{"compound": "K2Sn(OH)6", "space_group": "R-3", "system": "at 300 K", "method": "DFT (r2SCAN)", "lattice thermal conductivity (a) [W/(m K)]": 2.3, "lattice thermal conductivity (b) [W/(m K)]": 2.3, "lattice thermal conductivity (c) [W/(m K)]": 2.9}
{"compound": "Zr3Ni4Bi2Sb2", "space_group": "I-42m", "system": "at 300 K", "method": "DFT (r2SCAN)", "lattice thermal conductivity (a) [W/(m K)]": 6.4, "lattice thermal conductivity (b) [W/(m K)]": 6.4, "lattice thermal conductivity (c) [W/(m K)]": 5.9}
{"compound": "BaB4S7", "space_group": "No. 31", "system": "for T = 300 K", "method": "DFT (r2SCAN)", "lattice thermal conductivity (a) [W/(m K)]": 4.4, "lattice thermal conductivity (b) [W/(m K)]": 6.4, "lattice thermal conductivity (c) [W/(m K)]": 6.7}
{"compound": "Ba4Cu3ScO9", "space_group": "No. 223", "system": "for T = 300 K", "method": "DFT (r2SCAN)", "remark": "metallic, and in good metals electrons carry most of the heat; the lattice part leaves out scattering by electrons, so may be too high", "lattice thermal conductivity [W/(m K)]": 4.3, "isotopically pure lattice thermal conductivity [W/(m K)]": 4.3, "lattice thermal conductivity in 100 nm grains [W/(m K)]": 3.1, "lattice thermal diffusivity [mm²/s]": 1.8, "isochoric heat capacity [MJ/(m³ K)]": 2.40, "heat capacity weighted anharmonic linewidth percent of frequency": 2.4}